First-principles data

Compound	Space group	Theory	Result
Pt2NiSc	P4/mmm	DFT (r2SCAN)	mean Bader atomic volume of scandium 9.1 Å^3; mean Bader atomic volume of nickel 11.9 Å^3; mean Bader atomic volume of platinum 19.0 Å^3
Y8Bi3Sb3	C2	r²SCAN+rVV10	mean Bader atomic volume of yttrium 18.5 Å^3; mean Bader atomic volume of bismuth 42.3 Å^3; mean Bader atomic volume of antimony 41.3 Å^3
Al2Y4O	I4/mmm	DFT (r2SCAN)	mean Bader atomic volume of yttrium 18.3 Å^3; mean Bader atomic volume of aluminum 41.2 Å^3; mean Bader atomic volume of oxygen 13.1 Å^3
MgO	P4_2/mnm	DFT (r2SCAN)	mean Bader atomic volume of magnesium 5.1 Å^3; mean Bader atomic volume of oxygen 19.6 Å^3
Al3Ir2NiTiHf2	Amm2	DFT (r2SCAN)	mean Bader atomic volume of hafnium 13.2 Å^3; mean Bader atomic volume of titanium 10.1 Å^3; mean Bader atomic volume of nickel 24.4 Å^3; mean Bader atomic volume of iridium 27.9 Å^3; mean Bader atomic volume of aluminum 8.8 Å^3
IrCrBr6	C2	r²SCAN+U+rVV10	mean Bader atomic volume of chromium 10.1 Å^3; mean Bader atomic volume of iridium 16.2 Å^3; mean Bader atomic volume of bromine 30.7 Å^3
Ga4CaBa3	C2/m	DFT (r2SCAN)	mean Bader atomic volume of barium 35.8 Å^3; mean Bader atomic volume of calcium 22.0 Å^3; mean Bader atomic volume of gallium 41.0 Å^3
Sn4InAg3Ca2	P-4m2	DFT (r2SCAN)	mean Bader atomic volume of calcium 16.3 Å^3; mean Bader atomic volume of silver 25.0 Å^3; mean Bader atomic volume of indium 24.4 Å^3; mean Bader atomic volume of tin 29.7 Å^3
Y4Ni3Al	Pmm2	DFT (r2SCAN)	mean Bader atomic volume of yttrium 17.5 Å^3; mean Bader atomic volume of nickel 25.0 Å^3; mean Bader atomic volume of aluminum 24.9 Å^3
Zn2Mg3Ca3	P-62m	DFT (r2SCAN)	mean Bader atomic volume of calcium 16.4 Å^3; mean Bader atomic volume of magnesium 27.0 Å^3; mean Bader atomic volume of zinc 42.5 Å^3
ZnAu2Mg3	P4/mmm	DFT (r2SCAN)	mean Bader atomic volume of magnesium 5.9 Å^3; mean Bader atomic volume of gold 30.3 Å^3; mean Bader atomic volume of zinc 26.5 Å^3
Zr2HfSrN4	R3m	DFT (r2SCAN)	mean Bader atomic volume of strontium 15.8 Å^3; mean Bader atomic volume of hafnium 11.0 Å^3; mean Bader atomic volume of zirconium 11.5 Å^3; mean Bader atomic volume of nitrogen 13.7 Å^3
Heusler AlTaRu2	-	DFT (r2SCAN)	mean Bader atomic volume of ruthenium 19.9 Å^3; mean Bader atomic volume of tantalum 12.5 Å^3; mean Bader atomic volume of aluminum 5.8 Å^3
Al4ThC4	I4/m	DFT (r2SCAN)	mean Bader atomic volume of thorium 18.5 Å^3; mean Bader atomic volume of aluminum 4.4 Å^3; mean Bader atomic volume of carbon 19.1 Å^3
IrIBr6	C2/m	r²SCAN+rVV10	mean Bader atomic volume of iridium 15.6 Å^3; mean Bader atomic volume of iodine 40.7 Å^3; mean Bader atomic volume of bromine 31.5 Å^3
EuGe2O5	C2/c	DFT (r2SCAN)	mean Bader atomic volume of europium 16.9 Å^3; mean Bader atomic volume of germanium 7.2 Å^3; mean Bader atomic volume of oxygen 13.1 Å^3